Calculated properties

* tetragonal AlScGe (space group #129): r2SCAN+SOC unit cell volume (Z = 2) 107.6 Å³
* cubic magnesium difluoride (space group #224): r2SCAN unit-cell volume (Z = 2) 80.64 Å³
* Sr3Ag4Ge2 (space group C2/m): r2SCAN cell volume (18 atoms) 472.7 Å³
* monoclinic Cu₂Fe₂Sr₃As₄ (space group #13): r2SCAN unit cell volume (Z = 2) 481.1 Å³